Computed values

formula, symmetry, case, theory, remark, result, observed
SrCrReO6, P312, -, r2SCAN+U, -, Curie Weiss temperature -4.0 K, -
BiPbK, Imm2, -, HSE06, -, computed band gap 0.00 eV, -
RhCoLa₂O₆, R3̄, "(112̄0)-oriented surface, 8.4 Å slab", HSE06, -, largest spin moment on one atom 3.099 μB, -
Al₅Rh₂Hf, I4/mmm, -, PET-MAD-S 1.6 (machine-learned potential), -, lowest optical phonon at the zone centre (negative if imaginary) 107.7 cm⁻¹, -
Mo₆W₃NbTa₂, Immm, "(001)-oriented surface, 13.4 Å slab", HSEsol, doubtful: it includes the strain energy of another functional's geometry, surface energy 3.50 J/m², -
YRuSi, Pnma, "(101) surface, ending in Y over YSi", r2SCAN, -, tensile surface stress averaged over directions 2.0 N/m, -
AuFr₂Cl₅, I4mm, -, r2SCAN+rVV10, -, energy above hull 23 meV/atom; density 5.03 g/cm³; formation energy with spin-orbit coupling -1.439 eV/atom, -
CuAu-I ordered InGaAs2, P-4m2, -, HSE06, -, computed band gap 0.71 eV, "Ga0.5In0.5As (alloy, F-43m): band gap = 0.72 eV (polycrystal, 300 K, direct, n = 5e16 to 2.5e18 cm-3, photoconductivity)"
RhTiZr, Imma, -, r2SCAN, "metallic, and in good metals electrons carry most of the heat", bulk over shear modulus 2.28; longitudinal sound speed 5.78 km/s; transverse sound speed 3.04 km/s; mean sound speed 3.40 km/s; Debye temperature 390 K; minimum lattice thermal conductivity 0.98 W/(m K), -
NaLaUS4, Imma, -, r2SCAN+rVV10, -, energy above hull 127 meV/atom; cohesive energy 5.31 eV/atom; density 4.31 g/cm³; formation energy with spin-orbit coupling -1.929 eV/atom, -
CsTl2MnCl5, I4/mcm, -, r2SCAN+U+rVV10, -, mean Bader basin volume (Cs) 35.5 Å³; mean Bader basin volume (Tl) 29.8 Å³; mean Bader basin volume (Mn) 13.6 Å³; mean Bader basin volume (Cl) 31.3 Å³, -
SnLi₂Br₆, R3̄, at a pressure of 4 GPa, HSE06+D3, -, computed smallest direct gap 3.221 eV, -